First-principles data

DFT-PBE run on KLu3O5 (Cmcm) finished: magnetic moment = 0.00 μB per formula unit
rev-vdW-DF2 run on trigonal Li2ZrF6 finished: magnetic moment = 0.00 μB/formula unit
r2SCAN+U run on Sm2MnSbO7 (Imma) (remark: 4f moments left out; the magnetic order is undecided) finished: magnetic moment = 0.00 μB per formula unit
r2SCAN+U run on Ba3SrNiO5 (P4/nmm) finished: M_tot = 0.00 μB per formula unit
rev-vdW-DF2+SOC run on Mn5FeCo4 (P4/mmm) finished: total spin moment = 18.94 μB/formula unit
r2SCAN+rVV10 run on Ag16PtSn7Se16S8 (Pm) finished: total magnetic moment = 0.00 μB per formula unit
WC run on NbFeZn2 (P4/mmm) (remark: another spin order may be lower) finished: total magnetic moment = 2.39 μB per formula unit
r2SCAN+U run on Bi2NiO6 (P42/mnm) finished: net magnetic moment = 0.00 μB per formula unit
r2SCAN+rVV10 run on CrTeSe (P3m1) finished: net magnetic moment = 2.48 μB/formula unit
DFT (r2SCAN) run on SrCuVF7 (C2) (remark: another spin order may be lower) finished: net magnetic moment = 1.0 μB/formula unit
r2SCAN0 run on Ca24Mg7ScO32 (Fmmm) finished: net moment per formula unit = 0.00 μB
r2SCAN+U+rVV10 run on HgMn5Br12 (C2/m) finished: magnetic moment = 5.00 μB per formula unit
DFT (r2SCAN) run on Fe2Ni2Ir (P2/m) finished: net moment = 4.55 μB/formula unit
DFT (r2SCAN) run on Li2Mg2Hg5Cd (P4/mmm) finished: M_tot = 0.00 μB per formula unit
DFT (r2SCAN) run on Y2ZnSi (P21/m) finished: magnetic moment = 0.63 μB per formula unit
rev-vdW-DF2 run on CeRhAs (Pnma) finished: M_tot per f.u. = 0.00 μB
DFT-PBE run on MoReS4 (P-6m2) finished: total magnetic moment = 0.42 μB/formula unit
DFT (r2SCAN) run on La5O4Se2F2 (R-3m) finished: magnetic moment = 0.00 μB per formula unit
r2SCAN+rVV10 run on InSn7As2 (P1) finished: total magnetic moment = 0.00 μB per formula unit
MS-PBEl run on BaSrTiRuO6 (F-43m) (remark: another spin order may be lower) finished: total spin moment per formula unit = 2.0 μB
DFT (r2SCAN) run on Be(OH)F (Pmn21) finished: magnetic moment = 0.00 μB per formula unit
DFT (r2SCAN) run on RuCo3 (P-6m2) (remark: other calculations of this phase find no net moment) finished: M_tot per f.u. = 5.03 μB
r2SCAN+U run on Bi2WO6 (Cmce) finished: magnetic moment = 0.00 μB/formula unit
WC run on RbFeBr4 (P4/mmm) finished: magnetic moment = 0.00 μB/formula unit